Simulation summary

Compound & Symmetry & Method & Result \\
\hline
Nb2WSi3C6 & P3m1 & PBEsol & volume of the unit cell (Z = 1) 142.6 Å³ \\
AcTh2P3 & Immm & r2SCAN & volume of the unit cell (12 atoms) 324.0 Å³; volume per atom 27.00 Å³ \\
Ga$_2$InNi$_6$Mn$_3$ & P$\bar{3}$m1, No. 164 & PBE & conventional cell volume 153.5 Å³; number of atoms in the cell 12 \\
L10 GaTi & P4/mmm, No. 123 & rSCAN & unit cell volume 30.82 Å³; number of atoms in the cell 2 \\